orthorhombic Dy2OS2 [Pnma], Mg-for-Dy substitution, site 4c at 0.16 0.25 0.76 | r²SCAN with HSE06 band edges (remark: further charges may be stable; 4f levels left out) | charge-state transition level (0/-) referenced to the VBM: 0.48 eV | charge-state transition level (0/-) under the CBM: 2.65 eV
alpha-plumbous oxide [P4/nmm], S-for-O substitution | HSE06 (remark: further charges may be stable) | charge-state transition level (2+/0) referenced to the VBM: 0.37 eV | charge-state transition level (2+/0) under the CBM: 1.59 eV
kesterite copper zinc tin selenide [I-4], Cu vacancy, site 2a at 0 0 0 | r²SCAN with HSE06 band edges | charge-state transition level (0/-) referenced to the VBM: 0.03 eV | charge-state transition level (0/-) under the CBM: 0.75 eV
fluorite calcium difluoride, defect pair of a La-for-Ca substitution and a Ca vacancy | PBE0 (remark: the host may rearrange around La_Ca–v_Ca(+1)) | charge-state transition level (+/0) referenced to the VBM: 1.62 eV
monoclinic LaSbS2Br2 [P21/c], Sb vacancy, site 4e at 0.23 0.66 0.95 | HSE06 | charge-state transition level (+/-) referenced to the VBM: 1.00 eV | charge-state transition level (+/-) under the CBM: 1.99 eV | charge-state transition level (-/3-) referenced to the VBM: 2.33 eV | charge-state transition level (-/3-) under the CBM: 0.66 eV
orthorhombic MgHg2Se3 [Imm2], Se on the Hg site | r²SCAN+rVV10 with HSE06 band edges (remark: further charges may be stable) | charge-state transition level (2+/+) referenced to the VBM: 0.22 eV | charge-state transition level (2+/+) under the CBM: 0.75 eV | charge-state transition level (+/0) referenced to the VBM: 0.35 eV | charge-state transition level (+/0) under the CBM: 0.61 eV
monoclinic dibarium magnesium disilicate [C2/c], Ba on the Mg site | r²SCAN with HSE06 band edges | charge-state transition level (+/0) referenced to the VBM: 1.09 eV | charge-state transition level (+/0) under the CBM: 5.16 eV
ferroelectric orthorhombic hafnium(IV) oxide, defect pair of a Si-for-Hf substitution and a Sr-for-Hf substitution | PBE0 (remark: some electrons of Si_Hf–Sr_Hf(-4) may be the host's own) | charge-state transition level (2-/4-) referenced to the VBM: 5.89 eV